Computed values

| Crystal | Symmetry | Method | Result |
|---|---|---|---|
| trigonal YMgRh₂Si₂ | P-3m1, No. 164 | DFT-r2SCAN | E_above_hull 80 meV atom⁻¹; E_coh 5.26 eV per atom; total density of states (TDOS) at E_F 0.38 per eV per atom; band-structure Sommerfeld coefficient γ_band 5.34 mJ/(mol K²); theoretical density 6.18 g/cc |
| Fe5Zn3 | Cmmm | DFT-r2SCAN | E_above_hull 21 meV atom⁻¹; E_coh 3.46 eV per atom; total density of states (TDOS) at E_F 0.49 per eV per atom; band-structure Sommerfeld coefficient γ_band 9.28 mJ/(mol K²); theoretical density 7.99 g/cc |
| orthorhombic Ca₂AgAu | Amm2, No. 38 | DFT-r2SCAN | E_above_hull 0.0 meV atom⁻¹; E_coh 3.20 eV per atom; total density of states (TDOS) at E_F 0.63 per eV per atom; band-structure Sommerfeld coefficient γ_band 5.92 mJ/(mol K²); theoretical density 6.17 g/cc; SOC-corrected formation energy -0.587 eV per atom |
| Zr2Co3Cu4 | Fmmm | DFT-r2SCAN | E_above_hull 0.0 meV atom⁻¹; E_coh 4.79 eV per atom; total density of states (TDOS) at E_F 0.56 per eV per atom; band-structure Sommerfeld coefficient γ_band 11.97 mJ/(mol K²); theoretical density 8.42 g/cc |
| LaNi2Al5 | Immm | DFT-r2SCAN | S_vib(50 K) 12.8 J/(mol K); S_vib(100 K) 55.2 J/(mol K); S_vib(200 K) 144.8 J/(mol K); S_vib(298 K) 212.0 J/(mol K); S_vib(600 K) 343.2 J/(mol K); S_vib(1000 K) 443.2 J/(mol K) |
| tetragonal Sr₂CoMnO₆ | I4/mmm, No. 139 | r²SCAN+U | E_above_hull 63 meV atom⁻¹; total density of states (TDOS) at E_F 0.47 per eV per atom; band-structure Sommerfeld coefficient γ_band 11.1 mJ/(mol K²); theoretical density 5.61 g/cc |
| H2SeO4 | P212121 | r²SCAN+rVV10 | molar heat capacity at constant volume at 50 K 23.8 J/(mol K); molar heat capacity at constant volume at 100 K 46.9 J/(mol K); molar heat capacity at constant volume at 200 K 77.7 J/(mol K); molar heat capacity at constant volume at 298 K 98.7 J/(mol K); molar heat capacity at constant volume at 600 K 134.4 J/(mol K); molar heat capacity at constant volume at 1000 K 151.9 J/(mol K) |
| Mo2WAl | P4/mmm | PBEsol+DMFT | Sommerfeld coefficient 10.196 mJ/(mol K²) |
| monoclinic CaYAgSe₃ | P2₁/m, No. 11 | DFT-r2SCAN | molar heat capacity at constant volume at 50 K 60.0 J/(mol K); molar heat capacity at constant volume at 100 K 112.2 J/(mol K); molar heat capacity at constant volume at 200 K 138.6 J/(mol K); molar heat capacity at constant volume at 298 K 144.6 J/(mol K); molar heat capacity at constant volume at 600 K 148.2 J/(mol K); molar heat capacity at constant volume at 1000 K 149.4 J/(mol K) |
| MnFeGaO4 | Imma | r²SCAN+U | molar heat capacity at constant volume at 50 K 14.0 J/(mol K); molar heat capacity at constant volume at 100 K 49.0 J/(mol K); molar heat capacity at constant volume at 200 K 106.4 J/(mol K); molar heat capacity at constant volume at 298 K 135.1 J/(mol K); molar heat capacity at constant volume at 600 K 163.1 J/(mol K); molar heat capacity at constant volume at 1000 K 170.1 J/(mol K) |
| monoclinic Na₂LiIrO₄ | P2/m, No. 10 | DFT-r2SCAN | S_vib(50 K) 6.4 J/(mol K); S_vib(100 K) 30.4 J/(mol K); S_vib(200 K) 93.6 J/(mol K); S_vib(298 K) 149.6 J/(mol K); S_vib(600 K) 271.2 J/(mol K); S_vib(1000 K) 368.8 J/(mol K) |
| monoclinic Y₂RhBi | P2₁/m, No. 11 | r²SCAN+rVV10 | E_above_hull 86 meV atom⁻¹; E_coh 5.18 eV per atom; total density of states (TDOS) at E_F 0.20 per eV per atom; band-structure Sommerfeld coefficient γ_band 1.84 mJ/(mol K²); theoretical density 8.08 g/cc; SOC-corrected formation energy -0.899 eV per atom |